r²SCAN gives trigonal magnesium zinc oxide (Mg$_{2}$ZnO$_{3}$) (P$\bar{3}$m1) a per-axis rms displacement of Mg atoms from equilibrium at 298 K of 0.065 Å, a per-axis rms displacement of Zn atoms from equilibrium at 298 K of 0.071 Å and a per-axis rms displacement of O atoms from equilibrium at 298 K of 0.067 Å. r²SCAN predicts that LiScW2O8 (C2/c) has a shortest W–O distance of 1.78 Å, a shortest Li–O distance of 2.04 Å and a shortest Sc–O distance of 2.07 Å. PBEsol predicts that BaPtZn (P63/mmc) has a lowest optical-branch frequency at the BZ center (negative for an imaginary mode) of 49.86 cm^-1, a phonon contribution to the basal-plane electrical resistivity at 300 K of 15.43 μΩ cm, a phonon-limited resistivity along the c axis at 300 K of 23.79 μΩ cm, a λ$_{e}$-ph of 0.243 and an electron mean free path (EMFP) at 300 K of 13.57 nm. r²SCAN+rVV10 with HSE06 band edges predicts that the SrZnF$_{4}$(001)/SrTiO$_{3}$(100) heterointerface has a valence-band edge of SrZnF$_{4}$ above that of SrTiO$_{3}$ of -2.37 eV and a conduction-band edge of SrZnF$_{4}$ above that of SrTiO$_{3}$ of 1.95 eV. r²SCAN+U predicts that orthorhombic silver nickel cobalt fluoride (AgNi$_{2}$CoF$_{8}$) (Cmmm) has a number of electrons in occupied 2p states per F atom of 5.7 and an occupied F 2p band center relative to the valence band maximum of -4.21 eV. r²SCAN predicts that orthorhombic platinum indium boride (Pt$_{7}$InB$_{2}$) (C222) has a bulk modulus of 232 GPa. r²SCAN predicts that tetragonal NiAu$_{2}$Zn$_{5}$ intermetallic (I4/mmm) has an interband ε$_{2}$ at 3 eV of 15 and an interband ε$_{2}$ at 5 eV of 5.8. SevenNet-0 (machine-learned potential) gives hexagonal YNi$_{2}$Ga intermetallic (P6$_{3}$/mmc) a lowest optical-branch frequency at the BZ center (negative for an imaginary mode) of 65.93 cm^-1.